Formula  Space group  System  Method  Remark  Result
vanadium manganese arsenide (VMnAs2)  Pnnm  -  r²SCAN  -  quadrupole coupling size (Mn) 29.1 MHz; highest NQR line (Mn) 8.40 MHz; field gradient Vzz (As) -7.74 ×10²¹ V/m²; field gradient's asymmetry (As) 0.77; quadrupole coupling size (As) 58.2 MHz; highest NQR line (As) 31.9 MHz
Ag2PdSn  F-43m  -  r²SCAN  -  permittivity at 633 nm (ε1) -5.7; permittivity at 633 nm (ε2) 2.1
Ag2CsP6O18  C2/m  -  r²SCAN  -  volume 14.9 Å³/atom
InIBr4  C2/c  -  r²SCAN with spin–orbit coupling  -  valence spin splitting 0.00 meV; valence spin splitting coefficient α 0.00 eV Å; conduction spin splitting 0.00 meV; conduction spin splitting coefficient α 0.00 eV Å
Rh2PtSn4 intermetallic  C2/m  -  r²SCAN  -  interband ε2 (3 eV) 15; interband ε2 (5 eV) 9.3
LaCoGe  P4/nmm  (001) surface  r²SCAN  -  surface energy 0.43 J/m2
L12 AgPt3  Pm-3m  +1% uniaxial strain parallel to [110]  MN12-L  doubtful  density of states within about 0.2 eV of the Fermi level 0.865 states/eV per atom
La3Ga5O12  Ia-3d  -  HSE  -  calculated least direct gap 4.77 eV; calculated band gap with spin-orbit coupling 4.76 eV